Simulation summary

## Pt3Rh (space group Pm-3m, No. 221)
HSE06 results
volume of the unit cell: 58.80 Å³
number of formula units Z: 1
volume per atom: 14.70 Å³